We ran MACE-MPA-0 (machine-learned potential) on K2Ag2GeSe4 in Fddd and found that its unit-cell volume is 2109 Å³, its number of atoms in the cell is 72 and its volume per atom is 29.29 Å³. We ran PET-OMat-S (machine-learned potential) on MoIr2CuAl4 in P4mm and found that its unit cell volume is 112.3 Å³ and its number of formula units Z is 1. We ran r2SCAN+U on Ni31GeO32 in Pm-3m and found that its conventional cell volume is 593.3 Å³ and its number of atoms in the cell is 64. We ran r2SCAN on Hf3VMn8 in P3m1 and found that its conventional cell volume (Z = 1) is 185.2 Å³ and its volume per atom is 15.43 Å³. We ran PET-MAD-S 1.6 (machine-learned potential) on pre-perovskite PTO and found that its unit-cell volume is 586.7 Å³ and its number of formula units Z is 8. We ran PBEsol on TiGeO4 in Cm and found that its volume of the conventional unit cell is 275.0 Å³ and its number of atoms in the cell is 24. We ran PBE on AlMo in Cmmm and found that its cell volume is 61.29 Å³ and its number of formula units Z is 2. We ran r2SCAN on PdAl5 in I4/mcm and found that its unit-cell volume is 403.0 Å³ and its number of atoms in the cell is 24. We ran PBEsol on ReCr5 in P2/m (remark: doubtful: it relaxed to a cell whose proportions differ from the given one's by over 8%) and found that its volume of the unit cell is 71.04 Å³ and its number of formula units Z is 1. When CrMoN2 in P3m1 is calculated with PBEsol, the cell volume V is 43.37 Å³, the number of atoms in the cell is 4 and the volume per atom is 10.84 Å³. We ran r2SCAN on NaBaIrH6 in F-43m and found that its volume of the conventional unit cell (36 atoms) is 472.0 Å³. When FePt2 in Immm is calculated with r2SCAN, the unit cell volume (Z = 2) is 86.89 Å³.